Simulation summary

According to r²SCAN, Hf₁₂N₁₃(100) [I4/m, No. 87] has a WF of 2.45 eV. At the r²SCAN level, Sc₂Ir₅Sn [Pbam, No. 55] shows a scandium electric field gradient (V_zz) of -1.05 ×10²¹ V/m², a quadrupole asymmetry parameter for scandium of 0.11, a magnitude of e²qQ/h at the Sc site of 5.57 MHz, a highest nuclear quadrupole resonance frequency of scandium of 1.19 MHz, a tin electric field gradient (V_zz) of -6.76 ×10²¹ V/m² and a quadrupole asymmetry parameter for tin of 0.23. According to r²SCAN+U+rVV10, VO(OH)2 [C2/c] (at 300 K) has a phonon thermal conductivity (κ_ph) of 19 W/m·K, a lattice thermal conductivity without isotope scattering of 19 W/m·K, a lattice contribution to the thermal conductivity with 100 nm grains of 12 W/m·K, a lattice thermal diffusivity (D_lat) of 7.2 mm²/s, a volumetric specific heat at constant volume of 2.64 MJ/(m³ K) and a heat-capacity-weighted relative anharmonic linewidth (% of phonon frequency) of 0.98. According to HSE06, a Ge-for-Sb substitution in barium hexafluoroantimonate (BaSb₂F₁₂) [P1̄, No. 2] (remark: further charges may be stable) has a transition level ε(0/−1) measured from the VBM of 2.43 eV and a transition level ε(0/−1) measured down from the CBM of 4.96 eV. At the r²SCAN+U level, Na4MnTeO6 [C2] shows an average Bader charge of Na of 0.87 e, an average Bader charge of Mn of 1.50 e, an average Bader charge of Te of 3.31 e and an average Bader charge of O of -1.38 e. At the r²SCAN level, TaV₂Pd₈ [C2/m, No. 12] shows a mean atoms-in-molecules (AIM) basin volume for Ta of 12.8 Å3, a mean atoms-in-molecules (AIM) basin volume for V of 10.4 Å3 and a mean atoms-in-molecules (AIM) basin volume for Pd of 16.2 Å3. At the r²SCAN+rVV10 level, C10H8MnO6 [C2/c] shows a total magnetic moment per atom of 0.00 μ_B/atom. According to PET-MAD-S 1.6 (machine-learned potential), Li₂TlPO₄ [I4̄2m, No. 121] (-0.5% [100] uniaxial strain) has a lowest zone-center optical phonon frequency (negative if imaginary) of 46.39 cm⁻¹. At the r²SCAN level, ZrCu₃Zn₂ [P6₃/mmc, No. 194] shows an average Bader charge of Zr of 1.61 e, an average Bader charge of Cu of -0.52 e and an average Bader charge of Zn of -0.02 e. According to HSE06, TlFe₃F₉ [Amm2, No. 38] has a computed min. direct gap of 1.20 eV and a computed electronic band gap E_g with SOC included of 1.19 eV. According to r²SCAN+rVV10, the Ni(100)/single-layer arsenene contact has an unrelaxed work of separation W_sep of 2.106 J m-2, an interfacial separation d_int of 2.011 Å, a WF of the contact of 5.039 eV and a change in E_vac after adding the 2D layer of -0.411 eV. According to r²SCAN, LaPd2Cu3 [P6/mmm] has a lanthanum electric field gradient (V_zz) of 13.2 ×10²¹ V/m², a quadrupole asymmetry parameter for lanthanum of 0.00, a magnitude of e²qQ/h at the La site of 65.8 MHz, a highest nuclear quadrupole resonance frequency of lanthanum of 14.1 MHz, a palladium electric field gradient (V_zz) of -8.59 ×10²¹ V/m² and a quadrupole asymmetry parameter for palladium of 0.00.